Calculated properties

r2SCAN+U predicts that Ba<sub>3</sub>FeSbO<sub>7</sub> (space group I4mm, tetragonal) has a unit cell volume of 362.6 Å³ and a number of atoms in the cell of 24. DFT (LDA) predicts that Ba4GeBr4 (space group P-43m) has a cell volume V of 393.6 Å³ and a number of atoms in the cell of 9.